Task: estimate the r²SCAN+rVV10 result for amorphous Ga53Zn33W14 oxide (remark: a learned potential made the glass).
Answer: S_vib(300 K) 2.54 k_B per atom and zero-point energy 68.6 meV atom⁻¹

Q: What does r²SCAN+rVV10 give for 67.1SiO2–9.2Al2O3–17.3TiO2–6.4B2O3 glass (mol%) (remark: a learned potential made the glass; the cells have voids)?
A: The S_vib(300 K) is 1.76 k_B per atom and the zero-point energy is 101 meV atom⁻¹.

Q: What does r²SCAN give for glassy Zr51La20Ta19Cu10 (remark: a learned potential made the glass; the alloy has partly unmixed)?
A: The S_vib(300 K) is 5.28 k_B per atom and the zero-point energy is 20.8 meV atom⁻¹.

Q: What does r²SCAN+rVV10 give for Al0.89Si0.11O0.622N0.622 glass (remark: a learned potential made the glass)?
A: The S_vib(300 K) is 1.43 k_B per atom and the zero-point energy is 95.3 meV atom⁻¹.

Task: estimate the r²SCAN+rVV10 result for 70SiO2–20GeO2–10SrO glass (mol%) (remark: a learned potential made the glass).
Answer: S_vib(300 K) 1.94 k_B per atom and zero-point energy 95.5 meV atom⁻¹

Task: estimate the r²SCAN+rVV10 result for Si0.89Zr0.11ON0.667 glass (remark: a learned potential made the glass).
Answer: S_vib(300 K) 1.52 k_B per atom and zero-point energy 104 meV atom⁻¹

Task: estimate the r²SCAN+rVV10 result for Ge31Te50Se19 glass (remark: a learned potential made the glass).
Answer: S_vib(300 K) 5.45 k_B per atom and zero-point energy 22.4 meV atom⁻¹

Task: estimate the r²SCAN+rVV10 result for 33.3Bi2O3–66.7TiO2 glass (mol%) (remark: a learned potential made the glass).
Answer: S_vib(300 K) 2.78 k_B per atom and zero-point energy 62.2 meV atom⁻¹

Task: estimate the r²SCAN+rVV10 result for Si0.49B0.37Al0.14O0.732N0.675 glass (remark: a learned potential made the glass).
Answer: S_vib(300 K) 1.35 k_B per atom and zero-point energy 116 meV atom⁻¹

Q: What does r²SCAN+rVV10 give for Ge39Te33Se28 glass (remark: a learned potential made the glass)?
A: The S_vib(300 K) is 5.20 k_B per atom and the zero-point energy is 23.9 meV atom⁻¹.

Q: What does r²SCAN+rVV10 give for 77.5HfO2–15.6Ga2O3–6.9ZrO2 glass (mol%) (remark: a learned potential made the glass)?
A: The S_vib(300 K) is 2.42 k_B per atom and the zero-point energy is 68.2 meV atom⁻¹.

Q: What does r²SCAN+rVV10 give for amorphous Hf58La28Si8Ba6 oxynitride with 14% N (remark: a learned potential made the glass)?
A: The S_vib(300 K) is 2.68 k_B per atom and the zero-point energy is 64.2 meV atom⁻¹.